DFT results

AcHO2 (#4)
functional: r²SCAN
effective mass of electrons along the crystallographic b axis: 0.36 m0
conduction-band effective mass at 21° from the a axis: 0.41 m0
electron m* at 3° relative to [101]: 0.47 m0